Compound & Symmetry & Theory & Result \\
\hline
Au$_{5}$La$_{6}$Zn & Immm & DFT (r2SCAN) & interband ε2 (3 eV) 4.6; interband ε2 (5 eV) 8.8 \\
MgPtZn2 & Pmmn & DFT (r2SCAN) & interband ε2 (0.5 eV) 58; interband ε2 (0.75 eV) 46; interband ε2 (1 eV) 34; interband ε2 (1.25 eV) 27; interband ε2 (1.5 eV) 18; interband ε2 (2 eV) 11 \\
PtRh & R$\bar{3}$m & DFT (r2SCAN) & interband ε2 (3 eV) 13; interband ε2 (5 eV) 3.9 \\
AuBa$_{2}$Ga$_{3}$Zn$_{4}$ & P$\bar{4}$m2 & DFT (r2SCAN) & interband ε2 (0.5 eV) 75; interband ε2 (0.75 eV) 44; interband ε2 (1 eV) 35; interband ε2 (1.25 eV) 27; interband ε2 (1.5 eV) 21; interband ε2 (2 eV) 20 \\
MnTaTi$_{3}$ & C2/m & DFT (r2SCAN) & interband ε2 (3 eV) 21; interband ε2 (5 eV) 11 \\
CaCo$_{2}$Zn & R3m & DFT (r2SCAN) & interband ε2 (3 eV) 12; interband ε2 (5 eV) 3.2 \\
Cu2Au6In & C2/m & DFT (r2SCAN) & interband ε2 (0.5 eV) 95; interband ε2 (0.75 eV) 52; interband ε2 (1 eV) 26; interband ε2 (1.25 eV) 12; interband ε2 (1.5 eV) 6.5; interband ε2 (2 eV) 5.2 \\
AsNi$_{6}$Te$_{2}$ & I4mm & DFT (r2SCAN) & interband ε2 (3 eV) 9.5; interband ε2 (5 eV) 7.2 \\